## SnGe₅SeTe₅ (P1, No. 1), substitutional gallium impurity at the tin site, on 1 of 4 sublattice sites
PBEsol results
remark: doubtful
energy of substitution: 0.23 eV

## GaAgLa₄ (P4/mcc, No. 124), substitutional barium impurity at the lanthanum site, on 1 of 16 sublattice sites
HSE06 results
energy of substitution: 0.46 eV

## SnNbK₂O₆ (Fm3̄m, No. 225), substitutional bismuth impurity at the niobium site, on 1 of 4 sublattice sites
optB86b-vdW results
remark: doubtful: it includes the strain energy of another functional's geometry
energy of substitution: 7.46 eV

## MoTaAs₄ (Cm, No. 8), substitutional niobium impurity at the tantalum site, on 1 of 6 sublattice sites
PET-OMat-S (machine-learned potential) results
energy of substitution: -0.24 eV

## CdCaC₂O₆ (R3̄, No. 148), substitutional lutetium impurity at the calcium site, on 1 of 4 sublattice sites
LDA results
remark: doubtful: it includes the strain energy of another functional's geometry
energy of substitution: 1.11 eV

## Ru₆Hf₂B (Fm3̄m, No. 225), substitutional carbon impurity at the boron site, on 1 of 4 sublattice sites
HSE06 results
energy of substitution: 0.24 eV

## Cr3Si (Pm-3n), Ag substituting for Cr, 1 in 24
HSE06 results
energy of substitution: 3.09 eV

## rhombohedral barium bismuth oxide, substitutional gold impurity at the bismuth site (site 2 of 2), on 1 of 6 sublattice sites
TM results
remark: doubtful: it includes the strain energy of another functional's geometry
energy of substitution: 3.25 eV

## Ga₃SeS₂, substitutional lead impurity at the gallium site (site 4 of 6) in a sheet, on 1 of 18 sublattice sites
PET-OMat-S (machine-learned potential) results
energy of substitution: 1.52 eV

## SnAu₅ (R32, No. 155), substitutional rhenium impurity at the gold site (next to 10 Au and 2 Sn), on 1 of 20 sublattice sites
PET-OMAD-S (machine-learned potential) results
energy of substitution: 2.29 eV

## MoTaS₃Se (P3m1, No. 156), substitutional arsenic impurity at the selenium site (next to 3 Ta), on 1 of 6 sublattice sites
r2SCAN+D3(BJ) results
energy of substitution: 1.84 eV

## Mg14InBi (P-6m2), Ca substituting for Mg (next to 1 Bi, 1 In and 10 Mg), 1 in 42
r2SCAN+rVV10 results
energy of substitution: -0.29 eV

## Pb3Hf2SnO9 (P3m1), S substituting for O (site 2 of 3), 1 in 18
r2SCAN results
remark: doubtful
energy of substitution: 3.13 eV

## PtCoGe₄ (R3̄m, No. 166), substitutional nickel impurity at the platinum site, on 1 of 4 sublattice sites
r2SCAN+rVV10 results
energy of substitution: 0.53 eV

## Ag5Al2 (P-1), In substituting for Al, 1 in 8
PBEsol results
energy of substitution: 0.26 eV

## W2Ir3Zn (P4/mmm), Cd substituting for Zn, 1 in 4
r2SCAN+SOC results
remark: doubtful: it includes the strain energy of another functional's geometry
energy of substitution: 1.07 eV

## In5Al3As8 (R3m), S substituting for As (site 3 of 8), 1 in 24
HSE06 results
remark: doubtful: it includes the strain energy of another functional's geometry
energy of substitution: 0.75 eV

## HfSi₂ (hafnium disilicide) (C2/c, No. 15), substitutional nickel impurity at the silicon site (next to 6 Hf and 2 Si), on 1 of 20 sublattice sites
PBEsol results
energy of substitution: -0.08 eV

## VWS₄ (P3̄m1, No. 164), substitutional scandium impurity at the vanadium site, on 1 of 6 sublattice sites
rVV10 results
energy of substitution: -0.52 eV

## Sr3V2O8 (R-3m), P substituting for V, 1 in 8
r2SCAN results
energy of substitution: -0.16 eV

## ScTe (scandium monotelluride) (P6₃/mmc, No. 194), substitutional zirconium impurity at the scandium site, on 1 of 16 sublattice sites
r2SCAN results
energy of substitution: 1.05 eV

## Pd₁₃Fe₃ (Amm2, No. 38), substitutional platinum impurity at the palladium site (site 3 of 7), on 1 of 26 sublattice sites
PBEsol results
energy of substitution: -0.08 eV

## chalcopyrite zinc germanium diarsenide, substitutional silver impurity at the germanium site, on 1 of 8 sublattice sites
r2SCAN results
energy of substitution: 2.02 eV

## Cd₇SSe₂Te₄ (Cm, No. 8), substitutional mercury impurity at the cadmium site (site 4 of 7), on 1 of 14 sublattice sites
LDA results
remark: doubtful: it includes the strain energy of another functional's geometry
energy of substitution: 0.68 eV

## Li7Mn5O12 (P2/m), Cr substituting for Mn (site 1 of 3), 1 in 10
r2SCAN results
remark: doubtful
energy of substitution: -1.09 eV

## Al₂Ga₃InN₆ (P31m, No. 157), substitutional carbon impurity at the nitrogen site (next to 1 Al and 3 Ga), on 1 of 18 sublattice sites
MACE-MPA-0 (machine-learned potential) results
energy of substitution: 2.86 eV

## ZrAg₂Rb₂S₂Se₂ (C2, No. 5), substitutional lanthanum impurity at the zirconium site, on 1 of 4 sublattice sites
PET-OMat-S+D3(BJ) (machine-learned potential) results
energy of substitution: 1.03 eV

## ordered Ga₀.₂₅Al₀.₇₅N (P2₁, No. 4), substitutional indium impurity at the gallium site, on 1 of 4 sublattice sites
LDA results
remark: doubtful: it includes the strain energy of another functional's geometry
energy of substitution: 1.60 eV

## Pt₃Ti₄ (R3̄, No. 148), substitutional molybdenum impurity at the titanium site (site 2 of 3), on 1 of 16 sublattice sites
PBEsol results
energy of substitution: 0.23 eV

## Ni2SiO4 (Fd-3m), B substituting for Ni, 1 in 8
vdW-DF results
remark: doubtful: it includes the strain energy of another functional's geometry
energy of substitution: -0.62 eV

## AlNi₉Hf₂ (P4/mmm, No. 123), substitutional gold impurity at the nickel site (site 3 of 4), on 1 of 36 sublattice sites
PBEsol results
energy of substitution: 0.30 eV

## Pd₁₂W (Im3̄, No. 204), substitutional cobalt impurity at the palladium site, on 1 of 24 sublattice sites
r2SCAN results
energy of substitution: 0.25 eV